Simulation summary

TaW5O18(NO2) (Cm); r2SCAN+U; unit cell volume (54 atoms) 731.2 Å³
Yb-Ni-Au compound YbNi$_4$Au (F$\bar{4}$3m); r2SCAN (remark: doubtful); unit cell volume (24 atoms) 321.5 Å³; volume per atom 13.40 Å³
Ta-V-Fe compound TaVFe (P4/nbm); HSE12; unit cell volume (Z = 8) 338.3 Å³
orthorhombic Ti$_3$Sn; PET-OMat-S (machine-learned potential); unit cell volume 288.7 Å³; number of atoms in the cell 16; volume per atom 18.04 Å³